First-principles data

SrAuSn2 (P21/m) was studied in r²SCAN, where its field gradient Vzz (Sr) equals 2.14 ×10²¹ V/m², its field gradient's asymmetry (Sr) equals 0.77, its quadrupole coupling size (Sr) equals 15.8 MHz and its highest NQR line (Sr) equals 2.50 MHz.